compound	space group	method	result
La2NiCuGe4	Amm2, orthorhombic	DFT (r2SCAN)	unit-cell volume (16 atoms) 314.9 Å³
BaO6Br2	C2/c, monoclinic	DFT (PBEsol)	unit-cell volume (Z = 4) 642.1 Å³
Hf15PtC8N8	P1, triclinic	DFT (r2SCAN)	unit-cell volume 390.7 Å³; number of formula units Z 1; volume per atom 12.21 Å³
RbHgNO3Cl2	P6_3/mmc, hexagonal	DFT (PBEsol)	unit-cell volume (16 atoms) 330.7 Å³; volume per atom 20.67 Å³
CaMgSi2P4	I-4, tetragonal	DFT (r2SCAN)	unit-cell volume (16 atoms) 339.9 Å³
Li3SrCuTe3	R3m, rhombohedral	r2SCAN+rVV10	unit-cell volume (hexagonal axes) 597.4 Å³; number of formula units Z 3
MgZnO2	P-4m2, tetragonal	SevenNet-l3i5 (machine-learned potential)	unit-cell volume 98.63 Å³; number of atoms in the cell 8
BiRh3O6	C2/m, monoclinic	DFT (r2SCAN)	unit-cell volume 263.2 Å³; number of formula units Z 2
CuAlSnO4	Imma	SevenNet-0 (machine-learned potential)	unit-cell volume 317.9 Å³; number of atoms in the cell 28
Co2Si-type Ni2Ge	-	DFT (r2SCAN)	unit-cell volume 138.7 Å³; number of atoms in the cell 12
BaHfSe3	P6_3/mmc, hexagonal	DFT (r2SCAN)	unit-cell volume (Z = 2) 285.6 Å³
LaNi12B6	Cmc2_1, orthorhombic	hybrid DFT (HSE06)	unit-cell volume 769.9 Å³; number of atoms in the cell 76
BaSbSe2F	P21	r2SCAN+rVV10	unit-cell volume 552.4 Å³; number of formula units Z 4
primitive-mixed CuAu Cu2ZnSnS4	-	DFT (PBEsol)	unit-cell volume 155.2 Å³; number of formula units Z 1
Ti9Rh7	Cm, monoclinic	DFT (r2SCAN)	unit-cell volume 489.0 Å³; number of atoms in the cell 32
SrPt2SnAs	P2_1/m, monoclinic	DFT (PBEsol)	unit-cell volume (Z = 2) 209.6 Å³
MgSn7O8	Amm2, orthorhombic	r2SCAN+D3(BJ)	unit-cell volume 544.2 Å³; number of atoms in the cell 32; volume per atom 17.01 Å³
MgCu2	Fd-3m, cubic	PW91	unit-cell volume (24 atoms) 349.8 Å³
BaMoS3	P-6, hexagonal	DFT (r2SCAN)	unit-cell volume 2075 Å³; number of formula units Z 15
Mg2ScAl	P4/mmm, tetragonal	DFT (PBEsol)	unit-cell volume (4 atoms) 80.78 Å³
W2ReO9	Cmmm, orthorhombic	DFT (PBE)	unit-cell volume 366.4 Å³; number of atoms in the cell 24; volume per atom 15.26 Å³
K2Fe4O7	P-31m	r2SCAN+U	unit-cell volume 161.3 Å³; number of atoms in the cell 13
Na2TlPS4	I-42m, tetragonal	DFT (r2SCAN)	unit-cell volume 397.9 Å³; number of atoms in the cell 16; volume per atom 24.87 Å³
Al4InP3Se3	Pmm2, orthorhombic	r2SCAN+D3(BJ)-ATM	unit-cell volume 256.8 Å³; number of atoms in the cell 11; volume per atom 23.34 Å³